Calculated properties

HfNbN2 in P-6m2 / PET-OMAD-S (machine-learned potential) / cell volume (Z = 1): 43.54 Å³
InGaP2 in P3m1 / GGA-PBEsol / cell volume: 90.56 Å³ / number of formula units Z: 1
La3TeS2 in P-3m1 / r²SCAN / cell volume: 169.4 Å³ / number of atoms in the cell: 6 / volume per atom: 28.23 Å³
PbSnSSe in Cm / GGA-PBE / cell volume: 218.4 Å³ / number of formula units Z: 2